Calculated properties

When Ag(HF2)2 [Fddd] is calculated with r2SCAN+rVV10, the conventional cell volume (Z = 8) is 602.0 Å³.
We ran rev-vdW-DF2 on LiAlP2S6 [C2/c] and found that its conventional cell volume (Z = 4) is 810.6 Å³.